Simulation summary

Calculations on dolomite CaMgC2O6 in R-3, #148 (-1% isotropic strain within the (0001) plane) with PBE (remark: doubtful) yield a hole conductivity effective mass (directional harmonic mean) of 3.686 m0. Calculations on Cd1 Sc2 Te4 in I-4, #82 with PBE yield a hole conductivity effective mass (directional harmonic mean) of 2.465 m0. Calculations on a 2D sheet of As2 Te3 (ε_biax = +4.8% in plane) with WC (remark: doubtful: the gap is so narrow that the bands may be inverted) yield a hole conductivity effective mass (directional harmonic mean) of 0.686 m0. Calculations on YGaN2 in P-4m2 (-3% biaxial strain in the (001) plane, other dimensions held) with PBEsol yield a hole conductivity effective mass (directional harmonic mean) of 1.240 m0, a strain-induced change in total energy of 26.82 meV per atom and an average of the two in-plane principal stresses (tension taken as positive) of -10.10 GPa. With PBEsol, we obtain for 2H-CuGaO2 in P63/mmc (remark: doubtful) a hole conductivity effective mass (directional harmonic mean) of 3.374 m0. With PBE, we obtain for Al2 Ga1 N7 Sc4 in I4mm, #107 (+2.25% biaxial strain parallel to (110), zero out-of-plane strain) a hole conductivity effective mass (directional harmonic mean) of 0.362 m0, a strain-induced change in total energy of 14.68 meV per atom and an average of the two in-plane principal stresses (tension taken as positive) of 9.507 GPa. With PBE, we obtain for β-KBiS2 (constrained to the TlBiS2 lattice) (remark: doubtful) a hole conductivity effective mass (directional harmonic mean) of 1.986 m0. Calculations on Al2 O7 Rb2 Sb2 in P-3m1, #164 with r2SCAN+rVV10 yield a hole conductivity effective mass (directional harmonic mean) of 3.865 m0. Calculations on Al2 Ga1 N4 Y1 in C2/m, #12 (+1% axial strain along [100] at fixed cross-section) with LDA yield a hole conductivity effective mass (directional harmonic mean) of 0.476 m0, a strain-induced change in total energy of 1.470 meV per atom and a uniaxial stress (+ tensile, − compressive) of 4.717 GPa. With rSCAN, we obtain for hexagonal diamond Si in P6_3/mmc, #194 (P = 4 GPa) a hole conductivity effective mass (directional harmonic mean) of 0.258 m0. Measurements on Si (Fd-3m) at ambient pressure find a hole mass of 0.55 m_e (density-of-states). With RPBE, we obtain for rhombohedral perovskite KNbO3 (-2.25% biaxial strain parallel to (0001), zero out-of-plane strain) (remark: doubtful) a hole conductivity effective mass (directional harmonic mean) of 1.810 m0. Calculations on delafossite ScCuO2 in R-3m, #166 (+1% isotropic strain within the (10-10) plane) with PBEsol (remark: doubtful) yield a hole conductivity effective mass (directional harmonic mean) of 0.908 m0.